Computed values

Tb6NiBr10 in P-1 by r2SCAN+rVV10 -> unit cell volume 517.8 Å³, number of atoms in the cell 17
MnOF2 in P4/mmm by DFT-PBEsol -> unit cell volume 51.35 Å³, number of formula units Z 1, volume per atom 12.84 Å³
Cu3BiTe4 in P-43m by DFT-PBEsol -> unit cell volume (Z = 1) 222.8 Å³
CrF3 (chromium(III) fluoride) in R-3c by DFT-PBEsol -> unit cell volume (hexagonal axes) 282.5 Å³, number of formula units Z 6
HfSe2 (hafnium diselenide) in R-3m by DFT (LDA) -> unit cell volume (hexagonal axes, Z = 3) 217.8 Å³
CuAl7 in Fmmm by DFT (r2SCAN) -> unit cell volume 490.9 Å³, number of atoms in the cell 32
ZrHf2S in Cmcm by mBEEF -> unit cell volume (Z = 4) 296.6 Å³
CuCm2O4 in I4/mmm by r2SCAN+U -> unit cell volume 187.0 Å³, number of atoms in the cell 14
ZnPdO3 in R-3 by vdW-DF-cx -> unit cell volume (hexagonal axes, 30 atoms) 318.0 Å³
HfAs2O6F2 in P-3 by DFT (r2SCAN) -> unit cell volume 173.9 Å³, number of formula units Z 1
triclinic rubidium niobate by DFT (r2SCAN) -> unit cell volume (20 atoms) 337.6 Å³, volume per atom 16.88 Å³
TlGaHfBr6 in P-31c by r2SCAN+rVV10 -> unit cell volume 624.1 Å³, number of formula units Z 2
Pb5C4Ge in P3m1 by DFT (LDA) -> unit cell volume 191.8 Å³, number of atoms in the cell 10, volume per atom 19.18 Å³
In5N2As2Sb in Cm by PET-MAD-S 1.6 (machine-learned potential) -> unit cell volume 465.5 Å³, number of atoms in the cell 20
Cd3Zn3S2Te4 in P3m1 by DFT (LDA) -> unit cell volume (Z = 1) 319.0 Å³
Ta2In2O2BrCl7 in P1 by r2SCAN+rVV10 -> unit cell volume 335.6 Å³, number of formula units Z 1, volume per atom 23.97 Å³